Simulation summary

We ran hybrid HSE06, quasi-harmonic to first order, at constant pressure, with the electrons' part, if any on DyFeO3 (space group R3c, rhombohedral) and found that its constant-pressure heat capacity C_p at 300 K (HSE06) is 100.0 J/(mol K).
When ZrV(BO3)2 (space group R-3, rhombohedral) is calculated with hybrid HSE06, quasi-harmonic to first order, at constant pressure, with the electrons' part, if any, the constant-pressure heat capacity C_p at 300 K (HSE06) is 158 J/(mol K).